Simulation summary

HfGe₂ (hafnium digermanide) (P6₂22, No. 180) was studied in DFT (r2SCAN), where its elastic constant (C11) equals 255 GPa, its elastic constant (C12) equals 50.9 GPa, its elastic constant (C13) equals 50.4 GPa, its elastic constant (C33) equals 330 GPa and its elastic constant (C44) equals 75.3 GPa. BaCuF₄ (Cmc2₁, No. 36) was studied in DFT (r2SCAN), where its elastic constant (C44) equals 17.2 GPa, its elastic constant (C55) equals 33.6 GPa and its elastic constant (C66) equals 21.6 GPa. Within r2SCAN+rVV10, Ba₃As₂O (Pbam, No. 55) is found to have an elastic constant (C44) of 29.5 GPa, an elastic constant (C55) of 30.6 GPa and an elastic constant (C66) of 18.4 GPa. PdSe₂ (palladium diselenide) (P2₁/c, No. 14) was studied in r2SCAN+rVV10, where its elastic constant (C11) equals 34.4 GPa, its elastic constant (C12) equals 21.6 GPa, its elastic constant (C13) equals 35.4 GPa, its elastic constant (C22) equals 134 GPa, its elastic constant (C23) equals 24.2 GPa and its elastic constant (C33) equals 149 GPa. Within DFT (r2SCAN), ScMg2ZrCu2Au2 (P-4m2) is found to have an elastic constant (C11) of 173 GPa, an elastic constant (C12) of 54.9 GPa, an elastic constant (C13) of 90.6 GPa, an elastic constant (C33) of 138 GPa, an elastic constant (C44) of 51.5 GPa and an elastic constant (C66) of 21.5 GPa. Ba₂V₃HP₆O₂₂ (P1̄, No. 2) was studied in r2SCAN+U, where its elastic constant (C45) equals 9.9 GPa, its elastic constant (C46) equals -13.3 GPa and its elastic constant (C56) equals -9.6 GPa. Within r2SCAN+U, FePtO₄ (Cmmm, No. 65) is found to have an elastic constant (C44) of 92.5 GPa, an elastic constant (C55) of 93.4 GPa and an elastic constant (C66) of 23.0 GPa. Within DFT (r2SCAN), Ti₂TaGaC₂ (P6₃/mmc, No. 194) is found to have an elastic constant (C11) of 366 GPa, an elastic constant (C12) of 95.2 GPa, an elastic constant (C13) of 110 GPa, an elastic constant (C33) of 305 GPa and an elastic constant (C44) of 139 GPa. Cu₅Zn₂Al₂ (C2/m, No. 12) was studied in DFT (r2SCAN), where its elastic constant (C11) equals 195 GPa, its elastic constant (C12) equals 139 GPa, its elastic constant (C13) equals 74.7 GPa, its elastic constant (C22) equals 146 GPa, its elastic constant (C23) equals 136 GPa and its elastic constant (C33) equals 205 GPa. GdCrOSe₂ (C2/m, No. 12) was studied in DFT (r2SCAN), where its elastic constant (C46) equals 0.7 GPa. HfZr (Pmma, No. 51) was studied in DFT (r2SCAN), where its elastic constant (C11) equals 185 GPa, its elastic constant (C12) equals 65.2 GPa, its elastic constant (C13) equals 64.2 GPa, its elastic constant (C22) equals 174 GPa, its elastic constant (C23) equals 67.8 GPa and its elastic constant (C33) equals 173 GPa. La₂Pd₄InGa₃ (P4̄m2, No. 115) was studied in DFT (r2SCAN), where its elastic constant (C11) equals 138 GPa, its elastic constant (C12) equals 68.1 GPa, its elastic constant (C13) equals 98.7 GPa, its elastic constant (C33) equals 121 GPa, its elastic constant (C44) equals 22.5 GPa and its elastic constant (C66) equals 6.5 GPa. BaNiF₅ (P2₁2₁2₁, No. 19) was studied in r2SCAN+U and HSE06, where its elastic constant (C44) equals 31.0 GPa, its elastic constant (C55) equals 21.2 GPa and its elastic constant (C66) equals 37.6 GPa. Tl₂Mn(H₂P₂O₇)₂·2H₂O (P1̄, No. 2) was studied in r2SCAN+U, where its elastic constant (C24) equals 4.6 GPa, its elastic constant (C25) equals 1.7 GPa, its elastic constant (C26) equals -0.9 GPa, its elastic constant (C34) equals 6.4 GPa, its elastic constant (C35) equals 3.4 GPa and its elastic constant (C36) equals 0.5 GPa. SrPt₂AlGe (P4/nmm, No. 129) was studied in DFT (r2SCAN), where its elastic constant (C11) equals 145 GPa, its elastic constant (C12) equals 68.7 GPa, its elastic constant (C13) equals 94.4 GPa, its elastic constant (C33) equals 146 GPa, its elastic constant (C44) equals 49.9 GPa and its elastic constant (C66) equals 6.4 GPa. La₃CS₂ (C2/c, No. 15) was studied in DFT (r2SCAN), where its elastic constant (C11) equals 159 GPa, its elastic constant (C12) equals 38.8 GPa, its elastic constant (C13) equals 63.4 GPa, its elastic constant (C22) equals 151 GPa, its elastic constant (C23) equals 35.7 GPa and its elastic constant (C33) equals 161 GPa.